DFT results

Calculations on MnZn6Al (P4/mmm) with r²SCAN yield a main component Vzz of the EFG tensor at Mn of -0.66 ×10²¹ V/m², an electric field gradient asymmetry η at the manganese nucleus of 0.16, an absolute value of eQV_zz/h at the manganese nucleus of 5.31 MHz, a highest NQR transition frequency for Mn of 1.58 MHz, a main component Vzz of the EFG tensor at Al of 0.52 ×10²¹ V/m² and an electric field gradient asymmetry η at the aluminum nucleus of 0.63.